Computed values

C₁₆H₁₇NO (Pc)
functional: r2SCAN+rVV10
Vzz(O): -15.2 ×10²¹ V/m²
EFG asymmetry parameter η at the O site: 0.30
absolute value of the nuclear quadrupole coupling constant of oxygen: 9.42 MHz
maximum oxygen nuclear quadrupole resonance (NQR) frequency: 2.78 MHz
Vzz(N): -7.09 ×10²¹ V/m²
EFG asymmetry parameter η at the N site: 0.37

CuTa₂O₆ (Immm)
functional: r2SCAN+U
Vzz(Ta): -29.5 ×10²¹ V/m²
EFG asymmetry parameter η at the Ta site: 0.24
absolute value of the nuclear quadrupole coupling constant of tantalum: 2258 MHz
maximum tantalum nuclear quadrupole resonance (NQR) frequency: 481 MHz

Mg2Al17 (R-3m)
functional: r2SCAN meta-GGA
Vzz(Mg): 0.75 ×10²¹ V/m²
EFG asymmetry parameter η at the Mg site: 0.00
absolute value of the nuclear quadrupole coupling constant of magnesium: 3.59 MHz
maximum magnesium nuclear quadrupole resonance (NQR) frequency: 1.08 MHz

AgZnGa (C2/m)
functional: r2SCAN meta-GGA
Vzz(Ga): -4.01 ×10²¹ V/m²
EFG asymmetry parameter η at the Ga site: 0.00
absolute value of the nuclear quadrupole coupling constant of gallium: 16.6 MHz
maximum gallium nuclear quadrupole resonance (NQR) frequency: 8.28 MHz

La₂HfZrP₄ (P2/m)
functional: r2SCAN meta-GGA
Vzz(Hf): -3.80 ×10²¹ V/m²
EFG asymmetry parameter η at the Hf site: 0.02
absolute value of the nuclear quadrupole coupling constant of hafnium: 309 MHz
maximum hafnium nuclear quadrupole resonance (NQR) frequency: 66.3 MHz
Vzz(Zr): -1.82 ×10²¹ V/m²
EFG asymmetry parameter η at the Zr site: 0.02

Sc₁₂In₃Ga (P4/mmm)
functional: r2SCAN meta-GGA
Vzz(Ga): -0.64 ×10²¹ V/m²
EFG asymmetry parameter η at the Ga site: 0.00
absolute value of the nuclear quadrupole coupling constant of gallium: 2.67 MHz
maximum gallium nuclear quadrupole resonance (NQR) frequency: 1.33 MHz

C₁₀H₁₂IN₃O₆S (P2₁/m)
functional: r2SCAN+rVV10
Vzz(S): -1.06 ×10²¹ V/m²
EFG asymmetry parameter η at the S site: 0.54
absolute value of the nuclear quadrupole coupling constant of sulfur: 1.79 MHz
maximum sulfur nuclear quadrupole resonance (NQR) frequency: 0.936 MHz
Vzz(I): 113 ×10²¹ V/m²
EFG asymmetry parameter η at the I site: 0.15

Cd₂ZnCl₆ (C2/c)
functional: r2SCAN+rVV10
Vzz(Cd): 8.08 ×10²¹ V/m²
EFG asymmetry parameter η at the Cd site: 0.97
Vzz(Zn): 5.14 ×10²¹ V/m²
EFG asymmetry parameter η at the Zn site: 0.85
absolute value of the nuclear quadrupole coupling constant of zinc: 15.2 MHz
maximum zinc nuclear quadrupole resonance (NQR) frequency: 4.11 MHz

Cs₃PtP₂ (C2/c)
functional: r2SCAN+rVV10
Vzz(P): -6.51 ×10²¹ V/m²
EFG asymmetry parameter η at the P site: 0.46

Tl2AgNpBr8 (P2/m)
functional: r2SCAN+U
Vzz(Tl): -8.62 ×10²¹ V/m²
EFG asymmetry parameter η at the Tl site: 0.70
Vzz(Ag): -1.52 ×10²¹ V/m²
EFG asymmetry parameter η at the Ag site: 0.01

BaSrYNbO₆ (F-43m)
functional: r2SCAN meta-GGA
Vzz(Ba): 0.00 ×10²¹ V/m²
Vzz(Sr): 0.00 ×10²¹ V/m²
Vzz(Y): 0.00 ×10²¹ V/m²
Vzz(Nb): 0.00 ×10²¹ V/m²
Vzz(O): -1.72 ×10²¹ V/m²
EFG asymmetry parameter η at the O site: 0.64

CaY₃Zr₂N₆ (C2/m)
functional: r2SCAN meta-GGA
Vzz(Ca): -1.48 ×10²¹ V/m²
EFG asymmetry parameter η at the Ca site: 0.85
absolute value of the nuclear quadrupole coupling constant of calcium: 1.46 MHz
maximum calcium nuclear quadrupole resonance (NQR) frequency: 0.289 MHz
Vzz(Zr): -3.89 ×10²¹ V/m²
EFG asymmetry parameter η at the Zr site: 0.37

La2Rh5Ga2Sn (P4/mbm)
functional: r2SCAN meta-GGA
Vzz(La): 15.2 ×10²¹ V/m²
EFG asymmetry parameter η at the La site: 0.48
absolute value of the nuclear quadrupole coupling constant of lanthanum: 75.8 MHz
maximum lanthanum nuclear quadrupole resonance (NQR) frequency: 15.9 MHz
Vzz(Ga): -4.93 ×10²¹ V/m²
EFG asymmetry parameter η at the Ga site: 0.09

SrCdPF (P4/nmm)
functional: r2SCAN meta-GGA
Vzz(Sr): 3.48 ×10²¹ V/m²
EFG asymmetry parameter η at the Sr site: 0.00
absolute value of the nuclear quadrupole coupling constant of strontium: 25.6 MHz
maximum strontium nuclear quadrupole resonance (NQR) frequency: 4.27 MHz
Vzz(Cd): -2.00 ×10²¹ V/m²
EFG asymmetry parameter η at the Cd site: 0.00

Zr₂AgGe₂ (P4/mbm)
functional: r2SCAN meta-GGA
Vzz(Zr): 3.40 ×10²¹ V/m²
EFG asymmetry parameter η at the Zr site: 0.52
absolute value of the nuclear quadrupole coupling constant of zirconium: 14.5 MHz
maximum zirconium nuclear quadrupole resonance (NQR) frequency: 4.15 MHz
Vzz(Ag): -2.79 ×10²¹ V/m²
EFG asymmetry parameter η at the Ag site: 0.00

ScPaGe2O8 (I-4m2)
functional: r2SCAN meta-GGA
Vzz(Sc): 3.13 ×10²¹ V/m²
EFG asymmetry parameter η at the Sc site: 0.00
absolute value of the nuclear quadrupole coupling constant of scandium: 16.7 MHz
maximum scandium nuclear quadrupole resonance (NQR) frequency: 3.57 MHz
Vzz(Pa): 19.5 ×10²¹ V/m²
EFG asymmetry parameter η at the Pa site: 0.00

LiCa₂Fe₂N₃ (C2/c)
functional: r2SCAN meta-GGA
Vzz(Li): -0.44 ×10²¹ V/m²
EFG asymmetry parameter η at the Li site: 0.01
absolute value of the nuclear quadrupole coupling constant of lithium: 0.428 MHz
maximum lithium nuclear quadrupole resonance (NQR) frequency: 0.214 MHz
Vzz(Ca): 2.27 ×10²¹ V/m²
EFG asymmetry parameter η at the Ca site: 0.92

Rh₂TaGe (I4/mmm)
functional: r2SCAN meta-GGA
Vzz(Ge): 8.91 ×10²¹ V/m²
EFG asymmetry parameter η at the Ge site: 0.00
absolute value of the nuclear quadrupole coupling constant of germanium: 42.2 MHz
maximum germanium nuclear quadrupole resonance (NQR) frequency: 7.04 MHz

CaFeGe (P4/nmm)
functional: r2SCAN meta-GGA
Vzz(Ca): 0.35 ×10²¹ V/m²
EFG asymmetry parameter η at the Ca site: 0.88
absolute value of the nuclear quadrupole coupling constant of calcium: 0.350 MHz
maximum calcium nuclear quadrupole resonance (NQR) frequency: 0.069 MHz
Vzz(Fe): 0.48 ×10²¹ V/m²
EFG asymmetry parameter η at the Fe site: 0.81

KGaOS (Pmc2₁)
functional: r2SCAN meta-GGA
Vzz(S): -11.1 ×10²¹ V/m²
EFG asymmetry parameter η at the S site: 0.73
absolute value of the nuclear quadrupole coupling constant of sulfur: 18.7 MHz
maximum sulfur nuclear quadrupole resonance (NQR) frequency: 10.1 MHz

BaPdGa (Pbcm)
functional: r2SCAN meta-GGA
Vzz(Ba): -11.6 ×10²¹ V/m²
EFG asymmetry parameter η at the Ba site: 0.06
absolute value of the nuclear quadrupole coupling constant of barium: 66.4 MHz
maximum barium nuclear quadrupole resonance (NQR) frequency: 33.2 MHz
Vzz(Pd): 10.1 ×10²¹ V/m²
EFG asymmetry parameter η at the Pd site: 0.25

Ca2YPt (Amm2)
functional: r2SCAN meta-GGA
Vzz(Y): 10.6 ×10²¹ V/m²
EFG asymmetry parameter η at the Y site: 0.08

Pb₄Bi₂Te₇ (R-3m)
functional: r2SCAN+rVV10
Vzz(Bi): -0.27 ×10²¹ V/m²
EFG asymmetry parameter η at the Bi site: 0.00
absolute value of the nuclear quadrupole coupling constant of bismuth: 2.75 MHz
maximum bismuth nuclear quadrupole resonance (NQR) frequency: 0.459 MHz

BaPt4Zn9 (I4/mcm)
functional: r2SCAN meta-GGA
Vzz(Ba): 4.95 ×10²¹ V/m²
EFG asymmetry parameter η at the Ba site: 0.00
absolute value of the nuclear quadrupole coupling constant of barium: 28.2 MHz
maximum barium nuclear quadrupole resonance (NQR) frequency: 14.1 MHz

Zr₂TiNiPd₃As₄ (Pm)
functional: r2SCAN meta-GGA
Vzz(Ti): -1.79 ×10²¹ V/m²
EFG asymmetry parameter η at the Ti site: 0.44
absolute value of the nuclear quadrupole coupling constant of titanium: 10.7 MHz
maximum titanium nuclear quadrupole resonance (NQR) frequency: 2.24 MHz
Vzz(Ni): 3.65 ×10²¹ V/m²
EFG asymmetry parameter η at the Ni site: 0.19

Pt2AuIn (P4/mmm)
functional: r2SCAN meta-GGA
Vzz(In): -3.50 ×10²¹ V/m²
EFG asymmetry parameter η at the In site: 0.00
absolute value of the nuclear quadrupole coupling constant of indium: 65.3 MHz
maximum indium nuclear quadrupole resonance (NQR) frequency: 10.9 MHz

LiTiF₅ (C2/c)
functional: r2SCAN meta-GGA
Vzz(Li): -0.11 ×10²¹ V/m²
EFG asymmetry parameter η at the Li site: 0.38
absolute value of the nuclear quadrupole coupling constant of lithium: 0.106 MHz
maximum lithium nuclear quadrupole resonance (NQR) frequency: 0.054 MHz
Vzz(Ti): 8.25 ×10²¹ V/m²
EFG asymmetry parameter η at the Ti site: 0.08

Cs₂Tl₂Se₃ (C2/m)
functional: r2SCAN+rVV10
Vzz(Cs): 8.20 ×10²¹ V/m²
EFG asymmetry parameter η at the Cs site: 0.54
absolute value of the nuclear quadrupole coupling constant of cesium: 0.680 MHz
maximum cesium nuclear quadrupole resonance (NQR) frequency: 0.141 MHz
Vzz(Tl): -16.0 ×10²¹ V/m²
EFG asymmetry parameter η at the Tl site: 0.63

Tl2CaMnCl6 (R-3)
functional: r2SCAN+U+rVV10
Vzz(Tl): 5.60 ×10²¹ V/m²
EFG asymmetry parameter η at the Tl site: 0.00
Vzz(Ca): 0.76 ×10²¹ V/m²
EFG asymmetry parameter η at the Ca site: 0.00
absolute value of the nuclear quadrupole coupling constant of calcium: 0.747 MHz
maximum calcium nuclear quadrupole resonance (NQR) frequency: 0.160 MHz

Zr₃Co₂IrGa₃ (P-62m)
functional: r2SCAN meta-GGA
Vzz(Zr): 1.56 ×10²¹ V/m²
EFG asymmetry parameter η at the Zr site: 0.32
absolute value of the nuclear quadrupole coupling constant of zirconium: 6.62 MHz
maximum zirconium nuclear quadrupole resonance (NQR) frequency: 1.95 MHz
Vzz(Co): 9.06 ×10²¹ V/m²
EFG asymmetry parameter η at the Co site: 0.00

Rb₃In(OH)₆ (R-3c)
functional: r2SCAN meta-GGA
Vzz(Rb): 6.04 ×10²¹ V/m²
EFG asymmetry parameter η at the Rb site: 0.36
absolute value of the nuclear quadrupole coupling constant of rubidium: 19.5 MHz
maximum rubidium nuclear quadrupole resonance (NQR) frequency: 9.96 MHz
Vzz(In): -2.41 ×10²¹ V/m²
EFG asymmetry parameter η at the In site: 0.00

FeOF (Pnma)
functional: r2SCAN+U
Vzz(F): -4.67 ×10²¹ V/m²
EFG asymmetry parameter η at the F site: 0.54